| Compound | Symmetry | Functional | Lowest q = 0 optical phonon frequency ν$_{opt}$ (minus sign if imaginary) [cm⁻¹] |
|---|---|---|---|
| Ta$_{4}$Nb$_{3}$ | R$\bar{3}$m | PET-OMAD-S (machine-learned potential) | 65.94 |